Calculations on Co2RuTc in P3m1 with r2SCAN yield a density of 10.48 g/cm³, a cohesive energy of 5.38 eV/atom and a states at Fermi level of 0.787 per eV per atom.

With r2SCAN, we obtain for BiRu2O7 in I212121 a density of 6.58 g/cm³, an energy above competing phases of 94 meV/atom, a cohesive energy of 4.46 eV/atom and a states at Fermi level of 0.17 per eV per atom.

As measured, BN (F-43m) has a density of 3.49 g/cm³ (cubic, polycrystal, compact pressed at 2440 C, no residual graphitic BN, water immersion) and a cohesive energy of 309 kcal/mol (cubic, four-coordinate structure). With r2SCAN, we obtain for cubic BN a density of 3.50 g/cm³ and a cohesive energy of 6.81 eV/atom.

Calculations on AgBaO6SbTi in F-43m with r2SCAN yield a density of 6.80 g/cm³, an energy above competing phases of 89 meV/atom and a cohesive energy of 5.14 eV/atom.

Calculations on C5H9N2O8Y in C2221 with r2SCAN+rVV10 yield a density of 2.04 g/cm³.

Calculations on Cu2Fe3S10 in P1 with r2SCAN yield a density of 4.76 g/cm³, an energy above competing phases of 50 meV/atom, a cohesive energy of 3.76 eV/atom and a states at Fermi level of 0.31 per eV per atom.

When Bi2O3 (bismite, P21/c) is measured, the density is 9200 kg/m³ (298 K). When Bi2O3 (monoclinic, P21/c) is measured, the cohesive energy is 3.573 eV per atom (0 K). Calculations on Bi2O3 in Pa-3 (no spin) with r2SCAN yield a density of 8.49 g/cm³ and a cohesive energy of 3.87 eV/atom.

Calculations on Ca2O12SrY6 in P-6 with r2SCAN yield a density of 4.97 g/cm³, an energy above competing phases of 61 meV/atom and a cohesive energy of 6.69 eV/atom.

With r2SCAN, we obtain for Ca2MgO3 in Immm a density of 3.26 g/cm³, an energy above competing phases of 268 meV/atom and a cohesive energy of 5.27 eV/atom.

Calculations on ordered PbSi0.25Ge0.75 in R3m with r2SCAN yield a density of 7.404 g/cm³, a mean distance to the nearest neighbour of 2.645 Å, a lattice constant a of 3.992 Å, a lattice constant c of 52.41 Å and a mean distance from the Pb site to its 4 nearest neighbours of 3.092 Å.

With r2SCAN, we obtain for Ca7Mg3 glass (remark: a learned potential made the glass) a density of 1.59 g/cm³.

Calculations on Sn3Hg3Se5Te in P4mm with r2SCAN yield a density of 7.757 g/cm³, a mean distance to the nearest neighbour of 2.874 Å, a lattice constant a of 4.181 Å, a lattice constant c of 18.13 Å and a mean distance from the Hg site to its 6 nearest neighbours of 2.981 Å.

Calculations on amorphous Ge3Te7 with r2SCAN+rVV10 (remark: a learned potential made the glass) yield a density of 5.412 g/cm³, a Young's modulus of 21.908 GPa, a mean coordination of 2.690, a mean bond length of 2.694 Å and a formation energy of 0.063 eV/atom.

With r2SCAN, we obtain for LaRuSi2 in Cmcm a density of 6.329 g/cm³, a mean distance to the nearest neighbour of 2.591 Å, a lattice constant a of 4.397 Å, a lattice constant b of 17.18 Å, a lattice constant c of 4.115 Å and a mean distance from the Ru site to its 5 nearest neighbours of 2.436 Å.

With r2SCAN, we obtain for Be2GeS4 in I-4 a density of 2.97 g/cm³, an energy above competing phases of 45 meV/atom and a cohesive energy of 4.15 eV/atom.

Calculations on GdCmCd4 in P6/mmm with r2SCAN yield a density of 9.54 g/cm³, an energy above competing phases of 0 meV/atom, a cohesive energy of 2.35 eV/atom and a states at Fermi level of 0.61 per eV per atom.